Computed values

formula; symmetry; method; remark; result
KNaReH₉; Pnma, #62; r2SCAN; -; highest infrared-active longitudinal optical mode frequency 2095 cm-1
Ca₆Sb₃As; P2₁/c, #14; r2SCAN+rVV10; -; "energy above hull (E_hull) 73 meV/atom; E_coh 3.66 eV/atom; crystal density 3.39 g cm⁻³; E_form (SOC) -1.190 eV/atom"
C₇H₆AgF₃N₂O₂; P1̄, #2; r2SCAN+rVV10; -; "rigidity modulus 7.5 GPa; Young's modulus 20.1 GPa; ν 0.34; crystal density 2.45 g cm⁻³; bulk modulus (K) 19.9 GPa; A_U 1.8"
Ba2Sr3CaTe6; C2/m; r2SCAN+rVV10; without LO-TO splitting; highest optical phonon frequency at Γ 160 cm-1